DFT results

1. scandium titanium nitride ScTi2N3 in P-3m1: r2SCAN meta-GGA ρ 5.05 g/cc, energy relative to competing phases 0 meV atom⁻¹, cohesive energy per atom 6.65 eV per atom, electronic density of states at the Fermi level N(EF) 0.33 per eV per atom
2. hafnium cobalt phosphide Hf4CoP in P6222: r2SCAN meta-GGA ρ 12.51 g/cc, energy relative to competing phases 75 meV atom⁻¹, cohesive energy per atom 6.23 eV per atom, electronic density of states at the Fermi level N(EF) 0.85 per eV per atom
3. Li2MgSiS4 in Pna21: r2SCAN meta-GGA ρ 1.98 g/cc, energy relative to competing phases -8 meV atom⁻¹, cohesive energy per atom 4.01 eV per atom
4. tantalum sulfide TaS in P-6m2: r2SCAN meta-GGA ρ 11.53 g/cc, energy relative to competing phases 246 meV atom⁻¹, cohesive energy per atom 6.26 eV per atom, electronic density of states at the Fermi level N(EF) 0.58 per eV per atom [expt.: TaS (phase not stated): density 9.2 g/cm³]
5. antifluorite Mg2Si, (001) biaxial strain, ε = -0.75%: r2SCAN meta-GGA ρ 2.035 g/cc, mean nearest-neighbor separation 2.729 Å, shortest Si–neighbor distance in the first coordination shell 2.729 Å, maximum distance from Si to its first-shell neighbors 2.729 Å, εzz (z normal to the (001) plane) 0.281 % [expt.: unstrained Mg2Si (Fm-3m): density 1.94 g/cm³ (300 K)]
6. thallium lead iodide TlPbI3 in Cmcm: r2SCAN meta-GGA ρ 6.23 g/cc, energy relative to competing phases -2 meV atom⁻¹, cohesive energy per atom 2.50 eV per atom [expt.: density 6.44 g/cm³ (X-ray density from unit cell)]
7. thenardite-type Cd2SiO4: r2SCAN meta-GGA ρ 6.01 g/cc, cohesive energy per atom 4.67 eV per atom
8. rubidium platinum hydride Rb2PtH6 in Fm-3m: r2SCAN meta-GGA ρ 4.02 g/cc, energy relative to competing phases -101 meV atom⁻¹, cohesive energy per atom 2.83 eV per atom
9. K2Be3SiAs4 in C222: r2SCAN meta-GGA ρ 3.52 g/cc, energy relative to competing phases 2 meV atom⁻¹, cohesive energy per atom 3.38 eV per atom
10. ZnSiO3 ilmenite: r2SCAN+rVV10 ρ 5.28 g/cc, energy relative to competing phases 78 meV atom⁻¹, cohesive energy per atom 5.45 eV per atom [expt.: density 5.253 g/cm³ (ilmenite, X-ray density, powder X-ray diffraction)]
11. bismuth platinum iodide BiPtI in P4/nmm: r2SCAN+rVV10 ρ 10.40 g/cc, energy relative to competing phases 80 meV atom⁻¹, cohesive energy per atom 3.64 eV per atom, electronic density of states at the Fermi level N(EF) 0.29 per eV per atom
12. Pb2Bi4Sb2Te11 in R3m: r2SCAN meta-GGA ρ 7.13 g/cc, energy relative to competing phases 5 meV atom⁻¹, cohesive energy per atom 2.64 eV per atom
13. Ta5SnAs4 in I41: r2SCAN+rVV10 ρ 12.24 g/cc, energy relative to competing phases 147 meV atom⁻¹, cohesive energy per atom 6.14 eV per atom, electronic density of states at the Fermi level N(EF) 0.34 per eV per atom
14. ReNCl4 in I4: r2SCAN+rVV10 ρ 4.20 g/cc, energy relative to competing phases 108 meV atom⁻¹, cohesive energy per atom 3.65 eV per atom
15. tungsten rhenium boride WReB in Fmmm: r2SCAN meta-GGA ρ 17.78 g/cc, cohesive energy per atom 7.48 eV per atom, electronic density of states at the Fermi level N(EF) 0.56 per eV per atom
16. NaCl-type MgSe: GGA-PBEsol ρ 4.239 g/cc, mean nearest-neighbor separation 2.725 Å, cell length a 5.450 Å, average Se-site bond length (6 nearest neighbors) 2.725 Å [expt.: density 4.21 g/cm³ (rock salt), a = 5.462 Å (rock salt)]
17. strontium tantalum molybdenum oxide Sr2TaMoO6 in P21/c: r2SCAN meta-GGA ρ 6.99 g/cc, cohesive energy per atom 6.40 eV per atom
18. Sr2NCl in R-3m: GGA-PBE ρ 3.97 g/cc, energy relative to competing phases -154 meV atom⁻¹, cohesive energy per atom 3.92 eV per atom
19. NaCl-type SrSe: GGA-PBE ρ 4.44 g/cc, energy relative to competing phases -1059 meV atom⁻¹, cohesive energy per atom 4.19 eV per atom [expt.: density 4.54 g/cm³, cohesive energy 776 kJ/mol (heats of formation)]
20. LaOs3B2 in P6/mmm: r2SCAN meta-GGA ρ 14.64 g/cc, energy relative to competing phases 142 meV atom⁻¹, cohesive energy per atom 7.07 eV per atom, electronic density of states at the Fermi level N(EF) 0.56 per eV per atom
21. tetragonal perovskite PbVO3: GGA-PBE ρ 7.02 g/cc, energy relative to competing phases 85 meV atom⁻¹, cohesive energy per atom 5.42 eV per atom
22. lanthanum osmium iodide La2Os2I in P-6m2: r2SCAN+rVV10 ρ 9.09 g/cc, energy relative to competing phases 14 meV atom⁻¹, cohesive energy per atom 6.08 eV per atom, electronic density of states at the Fermi level N(EF) 1.21 per eV per atom
23. KCuHfSe3 in Cmcm: GGA-PBE ρ 5.80 g/cc, energy relative to competing phases -97 meV atom⁻¹, cohesive energy per atom 4.22 eV per atom
24. HoRhCuSi2 in I-4m2: r2SCAN meta-GGA ρ 8.14 g/cc, energy relative to competing phases 61 meV atom⁻¹, electronic density of states at the Fermi level N(EF) 0.59 per eV per atom
25. K2P4S11 in C2: r2SCAN+rVV10 ρ 2.23 g/cc, energy relative to competing phases 3 meV atom⁻¹, cohesive energy per atom 3.47 eV per atom
26. Cs3AgPb4 intermetallic in Pmmn: r2SCAN meta-GGA ρ 6.01 g/cc, energy relative to competing phases -6 meV atom⁻¹, cohesive energy per atom 2.36 eV per atom
27. K2BeZnP2 in P-6m2: r2SCAN+rVV10 ρ 2.65 g/cc, cohesive energy per atom 2.95 eV per atom
28. tungsten oxide WO3 in P63/m: r2SCAN meta-GGA ρ 6.24 g/cc, energy relative to competing phases 131 meV atom⁻¹, cohesive energy per atom 6.30 eV per atom [expt.: WO3 (P21/c): density 7.13 g/cm³, cohesive energy 6.3217 eV per atom (standard enthalpy of atomisation at 298 K)]
29. AcNiPb in P-6m2: r2SCAN meta-GGA ρ 10.00 g/cc, energy relative to competing phases 105 meV atom⁻¹, cohesive energy per atom 4.07 eV per atom, electronic density of states at the Fermi level N(EF) 1.02 per eV per atom
30. AlBP2 in P3m1: GGA-PBEsol ρ 2.628 g/cc, mean nearest-neighbor separation 2.079 Å, cell length a 3.486 Å, c 5.989 Å, average distance from the P site to its first coordination shell 2.132 Å
31. calcium lutetium oxide CaLu2O4 in Cmcm: GGA-PBE ρ 7.88 g/cc, energy relative to competing phases 50 meV atom⁻¹, cohesive energy per atom 6.56 eV per atom [expt.: CaLu2O4 (CaFe2O4 type, Pnma): density 8.09 g/cm³ (single crystal, X-ray diffraction)]
32. Mg2Nb intermetallic in P4/nmm: r2SCAN meta-GGA ρ 3.74 g/cc, energy relative to competing phases 112 meV atom⁻¹, cohesive energy per atom 3.17 eV per atom, electronic density of states at the Fermi level N(EF) 0.55 per eV per atom